DFT results

[vdW-DF3-opt2] Al2ScZn (space group No. 216): cell volume V (16 atoms) = 273.6 Å³
[DFT-LDA] SrMgGa (space group No. 62): cell volume V = 305.9 Å³, number of formula units Z = 4
[r²SCAN] ZnAlN (space group No. 36): cell volume V = 1894 Å³, number of formula units Z = 52
[r2SCAN+rVV10] BaOsO5 (space group No. 8): cell volume V (14 atoms) = 217.8 Å³
[GGA-PBEsol] Ni2TlS2 (space group No. 139): cell volume V = 173.3 Å³, number of atoms in the cell = 10
[r²SCAN] Hg6Tl2Te (space group Fmmm): cell volume V (36 atoms) = 1068 Å³, volume per atom = 29.68 Å³
[PET-OMAD-S (machine-learned potential)] TiNb2B6 (space group No. 166): cell volume V (hexagonal axes) = 239.3 Å³, number of formula units Z = 3, volume per atom = 8.865 Å³
[PET-OMAD-S (machine-learned potential)] Al3GaN2As2 (space group Fmm2): cell volume V (32 atoms) = 508.3 Å³
[rev-vdW-DF2] ZrCl2Br2 (space group P2/c): cell volume V (10 atoms) = 301.0 Å³
[r²SCAN] PbO2 (space group I4/m): cell volume V = 424.2 Å³, number of formula units Z = 8
[MACE-MPA-0 (machine-learned potential)] Hf3FeRh2 (space group P4/mmm): cell volume V = 100.6 Å³, number of atoms in the cell = 6, volume per atom = 16.77 Å³
[GGA-PBEsol] Cu2CdHfSe2Te2 (space group No. 42): cell volume V = 839.9 Å³, number of atoms in the cell = 32, volume per atom = 26.25 Å³
[PET-MAD-S 1.6+D3(BJ) (machine-learned potential)] wurtzite indium(III) nitride (space group No. 186): cell volume V = 61.61 Å³, number of atoms in the cell = 4, volume per atom = 15.40 Å³
[GGA-PBEsol] Fe5BiSe4 (space group No. 71) (remark: not the ground state; doubtful: it relaxed to a cell whose proportions differ from the given one's by over 8%): cell volume V (20 atoms) = 329.0 Å³
[PET-OMat-S (machine-learned potential)] SrRu2O6 (space group No. 162): cell volume V = 126.7 Å³, number of atoms in the cell = 9, volume per atom = 14.08 Å³
[r²SCAN] Na2ZnGe2S6 (space group No. 9): cell volume V (44 atoms) = 1026 Å³
[r2SCAN+D3(BJ)] In2SeS4 (space group No. 12): cell volume V (Z = 2) = 342.4 Å³, volume per atom = 24.46 Å³
[r²SCAN] V6FeNi (space group No. 200): cell volume V = 99.60 Å³, number of atoms in the cell = 8, volume per atom = 12.45 Å³
[r²SCAN] weberite-type Na2Te2O7: cell volume V = 547.8 Å³, number of atoms in the cell = 44, volume per atom = 12.45 Å³
[PET-OMat-S (machine-learned potential)] Sr2Zn2In3Ga3 (space group C2): cell volume V = 489.4 Å³, number of formula units Z = 2
[OFR2] MoSi4C5 (space group No. 156): cell volume V = 109.3 Å³, number of formula units Z = 1
[GGA-PBEsol] Mg6AgSb (space group Amm2): cell volume V = 343.7 Å³, number of formula units Z = 2, volume per atom = 21.48 Å³
[r²SCAN] Ta5VRe4 (space group No. 123): cell volume V (10 atoms) = 160.5 Å³
[GGA-PBE] TiTaCSi (space group No. 160): cell volume V (hexagonal axes, Z = 3) = 163.7 Å³